At the AM05 level, HgZnSe2 (R3m) shows a unit cell volume (hexagonal axes) of 620.8 Å³, a number of atoms in the cell of 24 and a volume per atom of 25.87 Å³.
At the GGA-PBE level, SnGaFe (Cmce) shows a volume of the unit cell of 437.8 Å³ and a number of atoms in the cell of 24.
At the PET-OMAD-S (machine-learned potential) level, La4SeO3 (Pm-3m) shows a volume of the unit cell (8 atoms) of 162.6 Å³.
At the PET-OMat-S (machine-learned potential) level, Al5Ag4Ni (P4/mmm) shows a volume of the conventional unit cell of 158.4 Å³ and a number of formula units Z of 1.